First-principles data

r2SCAN gives NaSrCu2P2 (space group Pnnm, orthorhombic) a calculated density of 4.19 g/cm^3, an energy relative to competing phases of 10 meV/atom, a cohesion energy of 3.58 eV per atom and an electronic density of states at the Fermi level N(E_F) of 0.20 per eV per atom. r2SCAN predicts that Hf3AlB4 (space group P-6m2, hexagonal) has an electrical resistivity due to phonon scattering at 300 K in the direction of highest conductivity, calculated with r²SCAN of 16.29 micro-ohm cm, a resistivity ratio of the least conductive to the most conductive direction at the r2SCAN level of 1.88, a phonon-limited resistivity at 77 K from the Ziman formula (r2SCAN) of 2.26 micro-ohm cm, a phonon-limited temperature coefficient of resistivity α (r2SCAN, 300 K) of 0.41 % per K, an electron transport lifetime τ_tr at 300 K (Drude model, r2SCAN) of 16.3 fs and a ħω_p (r²SCAN) of 3.94 eV. r2SCAN gives AuTlAs2 (space group C2/m) a formation enthalpy of -0.07 eV per atom. r2SCAN+rVV10 gives CaAcSnH (space group P4/nmm) an atomic volume of 26.1 Å³/atom. PET-OMat-S+D3(BJ) (machine-learned potential) gives a sheet of GaSe (two layers, parallel, Se over Se) a bilayer binding energy of 0.191 J/m^2. r2SCAN gives VAl3B4 (space group R-3m, rhombohedral) an atomic volume of 10.2 Å³/atom. PBE predicts that a lead-on-gallium substitution (PbGa) in GaAlAsBi (space group R3m, rhombohedral) (1 in 7) (remark: doubtful: it includes the strain energy of another functional's geometry) has a substitutional energy of 1.23 eV. r2SCAN+rVV10 with independent particles and G0W0's gap gives PtSc6Cl10 (space group P-1, triclinic) (gap: G0W0, wavelength: 589, thickness: 30) a difference in optical absorption threshold between polarizations of 0.07 eV, an absorption coefficient at 589 nm of 30.09 per μm, a photovoltaic efficiency limit for an absorber thickness of 30 nm of 18.9 % and an electronic contribution to the relative permittivity at the independent-particle level of 6.74. PET-OMAD-S (machine-learned potential) gives Ga2AlN3 (space group I-4m2, tetragonal) a shear modulus (VRH average) of 103.7 GPa, a Hill Young's modulus E_H of 262.2 GPa, an elastic constant C11 of 354.3 GPa, an elastic constant C12 of 59.57 GPa, an elastic constant C13 of 143.9 GPa and an elastic constant C33 of 265.7 GPa. an optimally tuned hybrid (PBE-based) gives CsICl2 (space group R-3m, rhombohedral) a tuned amount of Fock exchange in the short range of 45.8 % and a quadratic spread of the Wannier function used to tune the functional of 2.43 Å². r2SCAN+rVV10 predicts that NaLi3Ta4O12 (space group Im-3) has a calculated density of 7.44 g/cm^3 and a cohesion energy of 6.63 eV per atom. r2SCAN gives CaOsB (space group P63/mmc) a formation enthalpy of -0.18 eV per atom. r2SCAN+D4 gives SiAsH6I (space group Cm, monoclinic) an atomic volume of 18.9 Å³/atom. PBEsol gives Mg3Hg3CdPb (space group R-3m, rhombohedral) a magnetic moment per atom of 0.00 μB/atom. SCAN predicts that ordered Ge0.25Si0.75 (space group P3m1, trigonal) (-0.5% uniaxial strain along [0001]) has a directionally averaged hole effective mass (harmonic mean) of 0.218 m_e, an elastic strain energy of 0.354 meV/atom and a stress along the uniaxial loading direction (positive for tension) of -1.054 GPa. PBEsol predicts that a (11-20)-oriented ScInO3 surface (space group R3c, rhombohedral) (5.4 Å film) has a calculated minimum vertical band gap of 2.066 eV. rev-vdW-DF2 gives a nanosheet of 2H graphite (C) (5 layers) (remark: doubtful: differences from other cells or methods may come from unequal k-meshes, smearings or other settings) a cleavage energy E_cl of 0.46 J/m^2. r2SCAN+rVV10, averaged at 300 K predicts that Cd7Te6I2 (space group P-4m2, tetragonal) has a direction-averaged hole mass of 0.83 m_e. PBEsol gives infinite-layer CaCuO2 (at 5 GPa) a DOS near E_F (about ±0.2 eV) of 0.172 states/eV per atom, an average band velocity magnitude at E_F of 6.777 10⁵ m/s, an orientationally averaged unscreened plasma frequency of 4.443 eV, an intraband plasma energy for polarisation parallel to the basal plane of 5.420 eV, a Drude plasma energy ħω_p along the c axis of 0.674 eV and a mean ρ_0 × λ over crystal directions of 17.73 10⁻¹⁶ Ω m². PBE gives ordered Sn0.75Si0.25O2 (space group Immm, orthorhombic) a formation enthalpy of -1.73 eV per atom. r2SCAN+rVV10 gives RbAlSi (space group P4/nmm, tetragonal) a rigidity modulus of 17.3 GPa and a Young modulus of 42.1 GPa. PET-OMAD-S (machine-learned potential) gives CuAu-ordered InGaP2 (space group P-4m2) a shear modulus (VRH average) of 34.26 GPa, a Hill Young's modulus E_H of 88.49 GPa, an elastic constant C11 of 123.9 GPa, an elastic constant C12 of 31.73 GPa, an elastic constant C13 of 55.30 GPa and an elastic constant C33 of 104.4 GPa. MACE-MPA-0 (machine-learned potential) predicts that VTaC2 (space group P-6, hexagonal) (-2.4% biaxial strain in the (11-20) plane) has an elastic strain energy of 11.07 meV/atom and an avg. in-plane stress (+ = tension) of -6.993 GPa. r2SCAN+rVV10 predicts that NiCoPS3 (space group Pmn21, orthorhombic) has a calculated density of 4.74 g/cm^3, an energy relative to competing phases of 32 meV/atom and a cohesion energy of 4.30 eV per atom.